Simulation summary

r2SCAN+rVV10 predicts that PbNaKCl6 in P-31c has a conventional cell volume of 535.1 Å³ and a number of formula units Z of 2.
r2SCAN meta-GGA predicts that HfCo4Ag in F-43m has a conventional cell volume of 318.5 Å³, a number of atoms in the cell of 24 and a volume per atom of 13.27 Å³.
r2SCAN meta-GGA predicts that B31 NiSi has a conventional cell volume (Z = 4) of 95.20 Å³.
r2SCAN meta-GGA gives Sc4MnNi in F-43m a conventional cell volume of 1945 Å³ and a number of atoms in the cell of 96.
r2SCAN meta-GGA gives SnIrTe in P21/c a conventional cell volume of 273.4 Å³ and a number of atoms in the cell of 12.
DFT (PBEsol) gives Sr2HfNbS6 in P4/mmm a conventional cell volume (10 atoms) of 228.1 Å³ and a volume per atom of 22.81 Å³.
SevenNet-0 (machine-learned potential) predicts that ordered Ba1.5Sr0.5CoPdN in Fmmm has a conventional cell volume of 926.5 Å³ and a number of atoms in the cell of 40.
r2SCAN-L predicts that IrRuZrSi2 in I-4m2 has a conventional cell volume (Z = 2) of 156.3 Å³.
r2SCAN meta-GGA gives ZrTiGe in P-62m a conventional cell volume (Z = 3) of 163.1 Å³ and a volume per atom of 18.12 Å³.
r2SCAN meta-GGA gives cubic NbBaO3 a conventional cell volume of 68.94 Å³ and a number of formula units Z of 1.
optB88-vdW predicts that PbMgSe2 in P-3m1 has a conventional cell volume of 103.7 Å³ and a number of formula units Z of 1.
PET-OMAD-S (machine-learned potential) gives Ge3Sn in P-4m2 a conventional cell volume of 102.5 Å³ and a number of formula units Z of 1.
DFT (PBE) predicts that Sn2CuAg5 in Pmm2 has a conventional cell volume (Z = 1) of 149.5 Å³ and a volume per atom of 18.69 Å³.
r2SCAN meta-GGA predicts that chalcopyrite NaPN2 in I-42d has a conventional cell volume (16 atoms) of 172.5 Å³ and a volume per atom of 10.78 Å³.
r2SCAN meta-GGA gives RuNb3 in Pm-3n a conventional cell volume (Z = 2) of 135.7 Å³.
SevenNet-0 (machine-learned potential) gives Pt2V in Cmcm a conventional cell volume (12 atoms) of 177.0 Å³.
r2SCAN+U+rVV10 gives VIn2Br4 in Pbam a conventional cell volume (14 atoms) of 416.4 Å³.
SevenNet-0 (machine-learned potential) gives Hg4SSe3 in Pmmm a conventional cell volume of 192.8 Å³ and a number of formula units Z of 1.
DFT (PBEsol) predicts that Mg2CdC3N6 in C2/m has a conventional cell volume of 277.2 Å³, a number of formula units Z of 2 and a volume per atom of 11.55 Å³.
SCAN+rVV10 gives ordered SrAg3Al0.5Ga1.5 in P-6m2 a conventional cell volume (12 atoms) of 241.9 Å³ and a volume per atom of 20.16 Å³.
r2SCAN meta-GGA predicts that Al2AgLiS4 in I-4 has a conventional cell volume of 328.5 Å³ and a number of formula units Z of 2.
r2SCAN meta-GGA gives LaSbSe in P4/nmm a conventional cell volume of 169.7 Å³, a number of formula units Z of 2 and a volume per atom of 28.29 Å³.
r2SCAN+rVV10 gives PbBi22TcAs8Se24 in P1 a conventional cell volume of 1655 Å³, a number of formula units Z of 1 and a volume per atom of 29.56 Å³.
DFT (PBEsol) gives Ru6NbTa in P4/mmm a conventional cell volume of 114.4 Å³, a number of formula units Z of 1 and a volume per atom of 14.30 Å³.